First-principles data

Q: What does r2SCAN+U give for orthorhombic KNiPO4 [Pna21, No. 33]?
A: The magnetic moment per formula unit is 0.00 μB.

Task: estimate the r2SCAN meta-GGA result for Cs3GaF6 [Fm-3m].
Answer: magnetic moment per formula unit 0.00 μB

Task: estimate the r2SCAN+U+rVV10 result for triclinic KTl2MnBr6 [P-1, No. 2].
Answer: magnetic moment per formula unit 4.0 μB

Q: What does r2SCAN+U give for Na3Li3Fe2(CO3)2(PO4)2 [P1]?
A: The magnetic moment per formula unit is 0.00 μB.